First-principles data

CdFeF6 (C2) by r2SCAN+U -> total magnetization per formula unit 4.0 Bohr magnetons
trigonal Fe2Sb (#164) by DFT (r2SCAN) (remark: the magnetic order is undecided) -> total magnetization per formula unit 5.52 Bohr magnetons
tetragonal Ag2HgSiTe4 (#111) by r2SCAN+rVV10 -> magnetic moment 0.00 μB per formula unit
rhombohedral NiPtCl6 (#148) by r2SCAN+rVV10 -> total spin moment 0.00 μB/formula unit
tetragonal FeBiAsS (#129) by DFT-LDA (remark: another spin order may be lower) -> total magnetic moment per formula unit 1.73 μB
Hf5C3Te (P-62m) by DFT (r2SCAN) -> magnetic moment 0.00 μB per formula unit
L12 Pd3Au by r2SCAN+rVV10 -> magnetic moment per formula unit 0.71 μB
γ′-trinickel aluminide by rev-vdW-DF2 -> total magnetic moment 0.71 μB/formula unit
cubic LiMg2Rh (#225) by DFT (r2SCAN) -> magnetic moment 0.00 μB/formula unit
tetragonal Cs2CoClF5 (#107) by DFT (PBEsol) (remark: another spin order may be lower) -> total magnetic moment 1.00 μB per formula unit
rhombohedral Sr2Y2As3 (#166) by optB86b-vdW -> net moment 0.00 μB/formula unit
NiPtZn2 (Fm-3m) by DFT (r2SCAN) -> net magnetic moment 0.34 μB per formula unit
cubic NaSrHfSbO6 (#216) by DFT (r2SCAN) -> magnetic moment 0.00 μB/formula unit
rutile chromium dioxide (#136) by r2SCAN+U -> total magnetization 2.00 μB per formula unit
tetragonal AgDyO2 (#141) by DFT (PBE) (remark: another spin order may be lower) -> net moment per formula unit 5.01 μB
Zr8CoNi3Pd4Sn8 (I-4m2) by DFT (r2SCAN) (remark: the magnetic order is undecided) -> net moment per formula unit 0.64 μB
orthorhombic La3GaO6 (#36) by DFT (r2SCAN) -> total magnetization 0.00 μB per formula unit
tetragonal CaLaFe4Pb4 (#123) by MS-PBEl (remark: another spin order may be lower) -> magnetic moment 11.08 μB per formula unit
orthorhombic ZrSnGe2 (#74) by DFT (r2SCAN) -> total magnetic moment 0.00 μB per formula unit
RuCo (R-3m) by RPBE (remark: not the ground state) -> net moment 1.06 μB/formula unit
Mn2CoZn (F-43m) by DFT-LDA (remark: not the ground state; doubtful) -> total spin moment per formula unit 1.16 μB
Cr2Co3 (I4/mmm) by DFT (PBEsol) (remark: doubtful) -> magnetic moment per formula unit 0.45 μB
PbIn2Te4 (R-3m) by HSE06+D3 -> total spin moment per formula unit 0.00 μB
NaIrF6 (R-3m) by hybrid DFT (HSE06) (remark: another spin order may be lower) -> magnetic moment per formula unit 2.0 μB
rhombohedral Fe5N4 (#160) by DFT (r2SCAN) -> magnetic moment 0.00 μB per formula unit
YVCo3 (Pmmn) by DFT (r2SCAN) (remark: the magnetic order is undecided) -> total spin moment per formula unit 4.18 μB
orthorhombic SnTaS3 (#62) by r2SCAN+rVV10 -> total magnetic moment 0.00 μB per formula unit
CrGa2Sb2 (Ibam) by DFT (r2SCAN) -> total magnetization per formula unit 0.00 Bohr magnetons
rhombohedral LaAuO2 (#166) by hybrid DFT (HSE06) -> net magnetic moment 0.00 μB/formula unit
cubic MgPd12Cd3 (#229) by DFT (r2SCAN) -> net moment per formula unit 0.00 μB
orthorhombic Sc4Ir3Hg2 (#65) by DFT (r2SCAN) -> total spin moment 0.00 μB per formula unit
monoclinic Cr2TaHfC4 (#10) by DFT-LDA (remark: not the ground state) -> total magnetic moment 1.79 μB/formula unit